## rock-salt TaC [Fm-3m]
optB88-vdW results
unit-cell volume: 90.14 Å³
number of formula units Z: 4

## KNbTe2 [P63/mmc]
DFT (r2SCAN) results
unit-cell volume: 227.0 Å³
number of formula units Z: 2

## monoclinic Br6CsTc [C2/m]
r²SCAN+rVV10 results
unit-cell volume: 545.6 Å³
number of formula units Z: 2
volume per atom: 34.10 Å³

## cubic InTe (indium monotelluride) [Fm-3m]
BEEF-vdW results
unit-cell volume: 258.2 Å³
number of formula units Z: 4

## triclinic CrFeO8V2 [P1]
r²SCAN+U results
unit-cell volume: 123.1 Å³
number of atoms in the cell: 12

## trigonal AlCaGe2In [P3m1]
rev-vdW-DF2 results
unit-cell volume (Z = 1): 119.8 Å³

## orthorhombic O4STe [Ima2]
DFT (r2SCAN) results
unit-cell volume (24 atoms): 357.2 Å³

## orthorhombic HgSeSn2Te2 [Imm2]
r²SCAN+SOC results
unit-cell volume (12 atoms): 353.0 Å³
volume per atom: 29.42 Å³

## tetragonal Cs2MgPbSe4 [I-42m]
r²SCAN+rVV10 results
unit-cell volume: 526.1 Å³
number of formula units Z: 2

## cubic GaMgNi2 [Fm-3m]
DFT (r2SCAN) results
unit-cell volume (16 atoms): 200.2 Å³
volume per atom: 12.51 Å³

## tetragonal ordered PbZr0.5Ti0.5O3 [P4mm]
DFT-PBEsol results
unit-cell volume: 133.9 Å³
number of atoms in the cell: 10

## orthorhombic La2Ni2Y [Cmmm]
r²SCAN+rVV10 results
unit-cell volume: 245.6 Å³
number of formula units Z: 2